DFT results

Calculations on CeTlK2Se4 (P2/m) with r2SCAN+rVV10 yield an unsigned on-site spin magnetic moment (Ce, w/ SOC) of 0.73 Bohr magnetons and a net μ_spin (SOC) of 0.69 μB per formula unit.

Calculations on PuNaCsBr6 (P-31c) with r2SCAN+rVV10 yield an unsigned on-site spin magnetic moment (Pu, w/ SOC) of 3.80 Bohr magnetons and a net μ_spin (SOC) of 3.86 μB per formula unit.

Calculations on PuAg2Cs3Cl9 (P-3m1) with r2SCAN+U yield an unsigned on-site spin magnetic moment (Pu, w/ SOC) of 4.08 Bohr magnetons and a net μ_spin (SOC) of 3.86 μB per formula unit.

With DFT (r2SCAN), we obtain for PuSn3 (Pm-3m) an unsigned on-site spin magnetic moment (Pu, w/ SOC) of 5.00 Bohr magnetons.

With r2SCAN+rVV10, we obtain for Bi2Mg2Eu (P-3m1) an unsigned on-site spin magnetic moment (Eu, w/ SOC) of 6.92 Bohr magnetons.

Calculations on Ir6FeCr5 (Immm) with DFT (r2SCAN) yield an unsigned on-site spin magnetic moment (Cr, w/ SOC) of 2.58 Bohr magnetons and an unsigned on-site spin magnetic moment (Fe, w/ SOC) of 3.03 Bohr magnetons.

Calculations on RbCoPuCl6 (P312) with r2SCAN+U yield an unsigned on-site spin magnetic moment (Co, w/ SOC) of 2.69 Bohr magnetons, an unsigned on-site spin magnetic moment (Pu, w/ SOC) of 4.56 Bohr magnetons and a net μ_spin (SOC) of 1.86 μB per formula unit.

Calculations on WSi2O6 (C2/c) with r2SCAN+U yield an unsigned on-site spin magnetic moment (W, w/ SOC) of 0.89 Bohr magnetons and a net μ_spin (SOC) of 1.96 μB per formula unit.

With DFT (r2SCAN), we obtain for Pt4PdCo (P4/mmm) an unsigned on-site spin magnetic moment (Co, w/ SOC) of 2.24 Bohr magnetons, an unsigned on-site spin magnetic moment (Pd, w/ SOC) of 0.25 Bohr magnetons and a net μ_spin (SOC) of 3.43 μB per formula unit.

With r2SCAN+U+rVV10, we obtain for Rb3Cr2SnBr9 (P-3m1) an unsigned on-site spin magnetic moment (Cr, w/ SOC) of 3.69 Bohr magnetons and a net μ_spin (SOC) of 8.00 μB per formula unit.

With DFT (r2SCAN), we obtain for CrWSc (Imma) an unsigned on-site spin magnetic moment (Cr, w/ SOC) of 2.49 Bohr magnetons.

With r2SCAN+U, we obtain for WFeZn2O6 (P2_1/c) an unsigned on-site spin magnetic moment (Fe, w/ SOC) of 3.39 Bohr magnetons.

With DFT (r2SCAN), we obtain for Cu4HgF12 (Immm) an unsigned on-site spin magnetic moment (Cu, w/ SOC) of 0.95 Bohr magnetons.

Calculations on Ti3Co2Au (P4/mmm) with DFT (r2SCAN) yield an unsigned on-site spin magnetic moment (Co, w/ SOC) of 1.36 Bohr magnetons and a net μ_spin (SOC) of 2.56 μB per formula unit.

Calculations on HgRbF4 (C2/c) with DFT (r2SCAN) yield an unsigned on-site spin magnetic moment (Hg, w/ SOC) of 0.33 Bohr magnetons and an unsigned on-site spin magnetic moment (F, w/ SOC) of 0.16 Bohr magnetons.

Calculations on ordered Hf0.75Ti0.25Pd3 (P4/mmm) with DFT (r2SCAN) yield an unsigned on-site spin magnetic moment (Ti, w/ SOC) of 0.41 Bohr magnetons.

With DFT (r2SCAN), we obtain for Ir3Ni (I4/mmm) an unsigned on-site spin magnetic moment (Ni, w/ SOC) of 0.70 Bohr magnetons, an unsigned on-site spin magnetic moment (Ir, w/ SOC) of 0.19 Bohr magnetons and a net μ_spin (SOC) of 1.21 μB per formula unit.

With DFT (r2SCAN), we obtain for YbU4N5 (R-3m) an unsigned on-site spin magnetic moment (Yb, w/ SOC) of 0.21 Bohr magnetons, an unsigned on-site spin magnetic moment (U, w/ SOC) of 1.39 Bohr magnetons and a net μ_spin (SOC) of 0.17 μB per formula unit.

With DFT (r2SCAN), we obtain for Zn20Co2U (Fd-3m) an unsigned on-site spin magnetic moment (U, w/ SOC) of 2.14 Bohr magnetons, an unsigned on-site spin magnetic moment (Co, w/ SOC) of 0.41 Bohr magnetons and a net μ_spin (SOC) of 1.98 μB per formula unit.

Calculations on ReCsH2Cl8 (P-1) with r2SCAN+rVV10 yield an unsigned on-site spin magnetic moment (Re, w/ SOC) of 1.14 Bohr magnetons.

With DFT (r2SCAN), we obtain for SnMnMo2N (P4/mmm) an unsigned on-site spin magnetic moment (Mo, w/ SOC) of 0.37 Bohr magnetons, an unsigned on-site spin magnetic moment (Mn, w/ SOC) of 2.85 Bohr magnetons and a net μ_spin (SOC) of 1.85 μB per formula unit.

With DFT (r2SCAN), we obtain for Pt4CrY2Ge3 (P-4m2) an unsigned on-site spin magnetic moment (Cr, w/ SOC) of 3.12 Bohr magnetons.

Calculations on UCe2Na3Se6 (C2/m) with r2SCAN+rVV10 yield an unsigned on-site spin magnetic moment (Ce, w/ SOC) of 1.04 Bohr magnetons, an unsigned on-site spin magnetic moment (U, w/ SOC) of 2.48 Bohr magnetons and a net μ_spin (SOC) of 4.87 μB per formula unit.

Calculations on Pt6RhCo (P4/mmm) with DFT (r2SCAN) yield an unsigned on-site spin magnetic moment (Co, w/ SOC) of 2.27 Bohr magnetons, an unsigned on-site spin magnetic moment (Rh, w/ SOC) of 0.63 Bohr magnetons, an unsigned on-site spin magnetic moment (Pt, w/ SOC) of 0.32 Bohr magnetons and a net μ_spin (SOC) of 4.63 μB per formula unit.